Simulation summary

TaNb$_5$W$_2$ (I4/mmm, #139) was studied in r2SCAN, where its V$_{zz}$ at the W nucleus equals -2.40 ×10²¹ V/m² and its EFG asymmetry (W) equals 0.00. Within r2SCAN+rVV10, cubic YIr$_2$(100)/rhombohedral SnSb$_2$Te$_4$(0001) (remark: this method failed a lab check: work of separation) is found to have a W$_{sep}$ of 2.07 J m-2. Ra$_2$VS$_4$ (P2$_1$/m, #11) was studied in r2SCAN+rVV10, where its V–S nearest-neighbor distance equals 2.19 angstrom and its Ra–S nearest-neighbor distance equals 3.19 angstrom. Within HSE06, Cu2AlSi2As3Se2 (Imm2) is found to have a heat of formation of -0.3 eV atom⁻¹.